RhCrCl6 (C2) by r2SCAN+U+rVV10 → mh* (∥ layers) 3.5 m_0, hole DOS mass mdh 2.5 m_0, VB effective density of states at 300 K 9.7e+19 cm⁻³, VB1–VB2 splitting in the spin channel of the VBM 0.15 eV, ΔE to VB top of opposite spin 0.05 eV